Calculated properties

We ran r2SCAN+rVV10 on Ag2CdSiTe4 (I-42m) and found that its lattice vibrational entropy at 50 K is 82.4 J/(mol K), its lattice vibrational entropy at 100 K is 170.4 J/(mol K), its lattice vibrational entropy at 200 K is 286.4 J/(mol K), its lattice vibrational entropy at 298 K is 361.6 J/(mol K), its lattice vibrational entropy at 600 K is 497.6 J/(mol K) and its lattice vibrational entropy at 1000 K is 599.2 J/(mol K).

We ran PET-MAD, harmonic, on a structure that the potential relaxed and DFT didn't on BaYCuO3 (Pbcm) and found that its upper-to-lower edge frequency ratio of the lowest phonon band gap (machine-learning potential, 1 if no gap) is 1.16, its EZP (ML potential) is 49.0 meV/atom and its vibrational entropy at 298 K from a machine-learning potential is 168.6 J/(mol K).

We ran r2SCAN meta-GGA on Ag9In4 with 4 of 36 Ag atoms replaced by Cu and 3 of 16 In atoms by Zn and found that its volume change relative to the constituent elements is -5.64 %, its enthalpy of formation from the elements is -0.0452 eV/atom and its decomposition energy (compound minus competing phases) is 0.012 eV/atom.

We ran r2SCAN meta-GGA on SrAlSi (P-6m2) and found that its lattice vibrational entropy at 50 K is 9.0 J/(mol K), its lattice vibrational entropy at 100 K is 31.5 J/(mol K), its lattice vibrational entropy at 200 K is 68.1 J/(mol K), its lattice vibrational entropy at 298 K is 94.2 J/(mol K), its lattice vibrational entropy at 600 K is 143.7 J/(mol K) and its lattice vibrational entropy at 1000 K is 181.5 J/(mol K).